First-principles data

We ran r2SCAN+rVV10 on amorphous Al0.44Y0.23Hf0.19Ti0.14O1.665 (remark: a learned potential made the glass) and found that its vibrational entropy at 300 K is 2.06 k_B per atom and its phonon zero-point energy is 77.0 meV/atom.
When Co–Zr glass (90 at.% Co and 10 at.% Zr) is calculated with r2SCAN meta-GGA (remark: a learned potential made the glass), the vibrational entropy at 300 K is 3.72 k_B per atom and the phonon zero-point energy is 34.7 meV/atom.
When amorphous C69N13Si11O7 at 3.003 g/cm³ is calculated with r2SCAN+rVV10 (remark: a learned potential made the glass; the glass is under strong stress; the alloy has partly unmixed), the vibrational entropy at 300 K is 0.767 k_B per atom and the phonon zero-point energy is 152 meV/atom.
We ran r2SCAN+rVV10 on amorphous Zn0.64Ge0.3In0.06O1.33 (remark: a learned potential made the glass) and found that its vibrational entropy at 300 K is 2.61 k_B per atom and its phonon zero-point energy is 65.6 meV/atom.
We ran r2SCAN+rVV10 on amorphous Ti60Bi40 oxide (remark: a learned potential made the glass) and found that its vibrational entropy at 300 K is 2.62 k_B per atom and its phonon zero-point energy is 64.9 meV/atom.
When amorphous Si0.6K0.21Ca0.19O1.495 is calculated with r2SCAN+rVV10 (remark: a learned potential made the glass; the cells have voids), the vibrational entropy at 300 K is 2.19 k_B per atom and the phonon zero-point energy is 87.9 meV/atom.
When W0.74Pt0.08P0.18 glass is calculated with r2SCAN meta-GGA (remark: a learned potential made the glass), the vibrational entropy at 300 K is 4.21 k_B per atom and the phonon zero-point energy is 31.6 meV/atom.
When amorphous Ge0.42As0.07Te0.29Se0.22 is calculated with r2SCAN+rVV10 (remark: a learned potential made the glass), the vibrational entropy at 300 K is 5.16 k_B per atom and the phonon zero-point energy is 23.9 meV/atom.